* CaSn₂Te₃ [P3̄m1, no. 164]: r²SCAN+rVV10 shear modulus G 27.6 GPa, elastic modulus (E) 68.6 GPa, Poisson ratio 0.24, crystal density 5.67 g/cc, bulk modulus 44.5 GPa, universal anisotropic index 1.9
* Sr₂NpVO₆ [P2₁/c, no. 14]: DFT (r2SCAN) shear modulus G 65.1 GPa, elastic modulus (E) 171 GPa, Poisson ratio 0.31, crystal density 6.86 g/cc, bulk modulus 150 GPa, universal anisotropic index 0.05
* BaPt2Si2 [C2/c]: DFT (r2SCAN) shear modulus G 40.3 GPa, elastic modulus (E) 108 GPa, Poisson ratio 0.34, crystal density 9.00 g/cc, bulk modulus 110 GPa, universal anisotropic index 0.82
* HfZrSn [P-62m]: DFT (r2SCAN) shear modulus G 57.7 GPa, elastic modulus (E) 149 GPa, Poisson ratio 0.29, crystal density 9.52 g/cc, bulk modulus 117 GPa, universal anisotropic index 0.35
* Ni₂PdSb [Pmmn, no. 59]: DFT (r2SCAN) shear modulus G 35.3 GPa, elastic modulus (E) 99.3 GPa, Poisson ratio 0.41, crystal density 10.4 g/cc, bulk modulus 175 GPa, universal anisotropic index 1.5
* Hg2SeS [P3m1]: r²SCAN+rVV10 shear modulus G 12 GPa, elastic modulus (E) 34 GPa
* Ti₂IrPd [P4/mmm, no. 123]: DFT (r2SCAN) shear modulus G 77.7 GPa, elastic modulus (E) 206 GPa, Poisson ratio 0.33, crystal density 10.8 g/cc, bulk modulus 197 GPa, universal anisotropic index 0.38
* Sr8In2Sn [C2/m]: DFT (r2SCAN) shear modulus G 12.9 GPa, elastic modulus (E) 31.9 GPa, Poisson ratio 0.24, crystal density 3.86 g/cc, bulk modulus 19.4 GPa, universal anisotropic index 1.1
* GdAu₂Si₂ [I4/mmm, no. 139]: DFT (r2SCAN) shear modulus G 52.5 GPa, elastic modulus (E) 138 GPa, Poisson ratio 0.32, crystal density 10.9 g/cc, bulk modulus 124 GPa, universal anisotropic index 0.55
* LiPdSn₂ [Fm3̄m, no. 225]: r²SCAN+rVV10 shear modulus G 7 GPa, elastic modulus (E) 20 GPa
* Ca₂Pt₂Ge [C2/c, no. 15]: DFT (r2SCAN) shear modulus G 38 GPa, elastic modulus (E) 100 GPa
* alpha-K₂Te₂: r²SCAN+rVV10 shear modulus G 7.9 GPa, elastic modulus (E) 20.3 GPa, Poisson ratio 0.28, crystal density 3.31 g/cc, bulk modulus 15.7 GPa, universal anisotropic index 0.38
* ordered MgIn₄.₅Ga₀.₅ [P4/mmm, no. 123]: DFT (r2SCAN) shear modulus G 6.9 GPa, elastic modulus (E) 19.8 GPa, Poisson ratio 0.43, crystal density 6.56 g/cc, bulk modulus 44.9 GPa, universal anisotropic index 0.26
* Y₃SnB [Pm3̄m, no. 221]: DFT (r2SCAN) shear modulus G 56.2 GPa, elastic modulus (E) 133 GPa, Poisson ratio 0.18, crystal density 5.20 g/cc, bulk modulus 69.1 GPa, universal anisotropic index 0.11
* LaBiO2S [P21/m]: DFT (r2SCAN) shear modulus G 28.0 GPa, elastic modulus (E) 74.5 GPa, Poisson ratio 0.33, crystal density 6.72 g/cc, bulk modulus 73.1 GPa, universal anisotropic index 1.4
* Nb2SnB2 [Immm]: DFT (r2SCAN) shear modulus G 91 GPa, elastic modulus (E) 229 GPa